Calculated properties

When trigonal LaCrWO6 (lanthanum chromium tungsten oxide) (space group P-31c) is calculated with r²SCAN with spin–orbit coupling, the magnetic anisotropy constant is 0.059 MJ/m³, the magnetic anisotropy energy is 0.044 meV per magnetic atom and the spin magnetisation is 0.29 T.
We ran r²SCAN with spin–orbit coupling on MnGeF6 (space group Fm-3m) and found that its magnetic anisotropy constant is -0.053 MJ/m³ and its magnetic anisotropy energy is -0.040 meV per magnetic atom.
We ran r²SCAN with spin–orbit coupling on Ba2InRuO6 (space group Fm-3m) and found that its magnetic anisotropy constant is 0.14 MJ/m³ and its magnetic anisotropy energy is 0.12 meV per magnetic atom.
We ran r²SCAN with spin–orbit coupling on tetragonal Ta-Cr-Pt compound Ta2CrPt9 (space group P4/mmm) and found that its magnetic anisotropy constant is -1.34 MJ/m³, its magnetic anisotropy energy is -1.6 meV per magnetic atom and its spin magnetisation is 0.26 T.
We ran r²SCAN with spin–orbit coupling on monoclinic Sc-Co-In compound Sc4Co2In5 (space group P2/m) and found that its magnetic anisotropy constant is 0.049 MJ/m³, its magnetic anisotropy energy is 0.035 meV per magnetic atom and its spin magnetisation is 0.05 T.
When trigonal BiMnSbO6 (space group P-31c) is calculated with r²SCAN with spin–orbit coupling, the magnetic anisotropy constant is 0.035 MJ/m³ and the magnetic anisotropy energy is 0.025 meV per magnetic atom.
When orthorhombic Co-Ni-Pt compound Co2Ni5Pt (space group Pbam) is calculated with r²SCAN with spin–orbit coupling, the magnetic anisotropy constant is 0.70 MJ/m³, the magnetic anisotropy energy is 0.056 meV per magnetic atom, the magnetic anisotropy field is 1.7 T, the magnetic hardness parameter is 0.92, the bound on the energy product is 209 kJ/m³ and the spin magnetisation is 1.02 T.
When CaCoN (space group P42/mmc) is calculated with r²SCAN with spin–orbit coupling, the magnetic anisotropy constant is 0.87 MJ/m³ and the magnetic anisotropy energy is 0.24 meV per magnetic atom.
When tetragonal V-Fe-Pt compound V2FePt9 (space group P4/mmm) is calculated with r²SCAN with spin–orbit coupling, the magnetic anisotropy constant is 5.64 MJ/m³.
When trigonal CsFeCr2O8 (cesium iron chromium oxide) (space group P-3) is calculated with r²SCAN with spin–orbit coupling, the magnetic anisotropy constant is 0.038 MJ/m³ and the magnetic anisotropy energy is 0.047 meV per magnetic atom.
When tetragonal Ni-Pt compound NiPt2 (space group I4/mmm) is calculated with r²SCAN with spin–orbit coupling, the magnetic anisotropy constant is -7.13 MJ/m³, the magnetic anisotropy energy is -1.9 meV per magnetic atom and the spin magnetisation is 0.49 T.
When LaCrAsO (space group P4/nmm) is calculated with r²SCAN with spin–orbit coupling, the magnetic anisotropy constant is 0.32 MJ/m³ and the magnetic anisotropy energy is 0.15 meV per magnetic atom.
We ran r²SCAN with spin–orbit coupling on KCaMnCl6 (space group C2/c) and found that its magnetic anisotropy constant is 0.25 MJ/m³, its magnetic anisotropy energy is 0.40 meV per magnetic atom and its spin magnetisation is 0.18 T.
We ran r²SCAN with spin–orbit coupling on tetragonal Cr-Ru-Ga compound CrRu4Ga3 (space group I4/mmm) and found that its magnetic anisotropy constant is -0.89 MJ/m³, its magnetic anisotropy energy is -0.60 meV per magnetic atom and its spin magnetisation is 0.14 T.
We ran r²SCAN with spin–orbit coupling on monoclinic MnBr2Cl2 (space group C2/c) and found that its magnetic anisotropy constant is 0.37 MJ/m³ and its magnetic anisotropy energy is 0.33 meV per magnetic atom.
We ran r²SCAN with spin–orbit coupling on tetragonal Ni-Zn-In compound Ni12ZnIn3 (space group P4/mmm) and found that its magnetic anisotropy constant is 0.087 MJ/m³, its magnetic anisotropy energy is 0.0089 meV per magnetic atom, its magnetic anisotropy field is 0.83 T, its magnetic hardness parameter is 1.26, its bound on the energy product is 14 kJ/m³ and its spin magnetisation is 0.26 T.
We ran r²SCAN with spin–orbit coupling on Ca2MnIr2 (space group Immm) and found that its magnetic anisotropy constant is 5.23 MJ/m³ and its magnetic anisotropy energy is 3.4 meV per magnetic atom.
When monoclinic Cr2Mn3C2 (chromium manganese carbide) (space group C2/c) is calculated with r²SCAN with spin–orbit coupling, the magnetic anisotropy constant is 0.26 MJ/m³, the magnetic anisotropy energy is 0.023 meV per magnetic atom, the magnetic anisotropy field is 1.3 T, the magnetic hardness parameter is 1.14, the bound on the energy product is 49 kJ/m³ and the spin magnetisation is 0.50 T.
We ran r²SCAN with spin–orbit coupling on monoclinic MnGe2F6 (space group C2/c) and found that its magnetic anisotropy constant is 0.056 MJ/m³ and its magnetic anisotropy energy is 0.049 meV per magnetic atom.
When tetragonal Fe2CoNiN (iron cobalt nickel nitride) (space group P4/mmm) is calculated with r²SCAN with spin–orbit coupling, the magnetic anisotropy constant is 0.039 MJ/m³, the magnetic anisotropy energy is 0.0042 meV per magnetic atom and the spin magnetisation is 1.71 T.
We ran r²SCAN with spin–orbit coupling on trigonal Bi4VTe7 (bismuth vanadium telluride) (space group P-3m1) and found that its magnetic anisotropy constant is -0.075 MJ/m³ and its spin magnetisation is 0.09 T.
When tetragonal Mn-Rh-Zn compound MnRh2Zn (space group P4/mmm) is calculated with r²SCAN with spin–orbit coupling, the magnetic anisotropy constant is 0.028 MJ/m³ and the magnetic anisotropy energy is 0.0094 meV per magnetic atom.
When monoclinic Ni-Pt compound Ni3Pt2 (space group Pm) is calculated with r²SCAN with spin–orbit coupling, the magnetic anisotropy constant is 1.36 MJ/m³, the magnetic anisotropy energy is 0.18 meV per magnetic atom, the magnetic anisotropy field is 5.9 T, the magnetic hardness parameter is 2.24, the bound on the energy product is 68 kJ/m³ and the spin magnetisation is 0.58 T.
When orthorhombic Sc-Co-Cu compound Sc4CoCu2 (space group Cmmm) is calculated with r²SCAN with spin–orbit coupling, the magnetic anisotropy constant is 0.078 MJ/m³ and the magnetic anisotropy energy is 0.063 meV per magnetic atom.